Calculated properties

[r²SCAN] Cu4HfTe4 in I-42m: hole mass (harmonic mean over directions) = 0.550 m_e
[r²SCAN] BeSeO3·H2O in P2_12_12_1, orthorhombic (remark: signs depend on the cell's orientation): ions' part of the Pockels coefficient (r63) = 0.44 pm/V, ions' part of the Pockels coefficient (r52) = 0.37 pm/V, ions' part of the Pockels coefficient (r41) = 0.00 pm/V